First-principles data

Pr4NS3Cl3 (space group P63mc)
functional: r2SCAN
stiffness matrix element C11: 92.5 GPa
stiffness matrix element C12: 51.9 GPa
stiffness matrix element C13: 36.9 GPa
stiffness matrix element C33: 121 GPa
stiffness matrix element C44: 17.6 GPa

amorphous ZnSnO3, interstitial C, mean over sites
functional: HSE06
remark: this method missed its lab check; a learned potential made the glass; only 3 of 6 sites gave a value; often inside a band
vertical transition level (+2 → +3) relative to the valence band maximum: -0.43 eV
vertical charge transition level below the CBM, charge +2 to +3: 2.99 eV

film of cubic HfO2(111) on zircon-type NbBO4(100)
functional: r2SCAN+rVV10 with HSE06 band edges
barrier height for holes going from HfO2 to NbBO4: 0.26 eV
barrier height for electrons going from NbBO4 to HfO2: 1.38 eV

GdAg2FeO4 (space group P-3m1)
functional: r2SCAN+U
main component V_zz of the EFG tensor at Fe: 7.06 ×10²¹ V/m²
Fe quadrupolar asymmetry parameter η_Q: 0.00

MnNi5Se (space group P4/mmm)
functional: r2SCAN
DOS(E_F): 0.45 per eV per atom

Fe6Si (space group R-3m)
functional: PBEsol
electron-phonon coupling strength in the minority spin channel: 0.26
λ_tr (minority spin): 0.23

RbAgBiCl6 (space group C2)
functional: r2SCAN+rVV10
theoretical E_g (direct): 0.76 eV
bandgap calculated with spin–orbit coupling (SOC): 0.65 eV

CsHg3Bi (space group Cmcm), (112) face
functional: r2SCAN+rVV10
work function φ: 3.37 eV

Na2AgYBr6 (space group R3)
functional: r2SCAN+rVV10
average Bader volume of Na: 9.5 Å3
average Bader volume of Ag: 20.6 Å3
average Bader volume of Y: 14.8 Å3
average Bader volume of Br: 39.2 Å3

ordered Hf0.25Zr0.75Zn (space group P4/mmm)
functional: r2SCAN
ε_1 at 633 nm: 8.0
imaginary part of the dielectric constant at a wavelength of 633 nm: 28

Fe(BC4N4)2·2H2O (space group I-42d)
functional: r2SCAN+rVV10
effective mass of electrons in the (001) plane: 33 m_e
conduction-band effective mass along c: 42 m_e

CaC2 (space group C2/m)
functional: r2SCAN
ΔE_f: -0.14 eV per atom
experimental value: CaC2 (I4/mmm): formation enthalpy = -59.1 kJ/mol (298 K)

Tl2BeBr4 (space group P21/m)
functional: r2SCAN + spin-orbit coupling
valence-band spin splitting: 0.00 meV
linear-in-k valence-band spin-splitting parameter: 0.00 eV Å
SOC-induced conduction-band spin splitting: 0.00 meV
spin-splitting coefficient α for conduction electrons: 0.00 eV Å

Bi2Ti2O7 (space group C2/m), O self-interstitial
functional: r2SCAN with HSE06 band edges
remark: further charges may be stable
unpaired electron number in the q = 0 state: 0.00
unpaired electron number in the q = -1 state: 1
unpaired electron number in the q = -2 state: 0.00

molybdenite (MoS2) (space group P63/mmc), Nb-P pair (Nb_Mo–P_S)
functional: HSE06
remark: shallow levels aren't counted
most positive stable charge state: 0 e
lowest stable net charge: -2 e

MgIr2Sn2, (10-10)-oriented slab, about 12 Å thick (on the ordered crystal's own axes)
functional: r2SCAN
work function φ: 4.64 eV